NbTaCu2Al4 [C2]; BEEF-vdW; volume of the conventional unit cell: 740.2 Å³; number of formula units Z: 6
hexagonal MoP; vdW-DF; volume of the conventional unit cell: 30.42 Å³; number of formula units Z: 1
SnNi3 [I4/mmm]; r2SCAN; volume of the conventional unit cell: 201.1 Å³; number of formula units Z: 4
B2 CoGa [Pm3̄m]; MACE-MPA-0 (machine-learned potential); volume of the conventional unit cell: 23.93 Å³; number of formula units Z: 1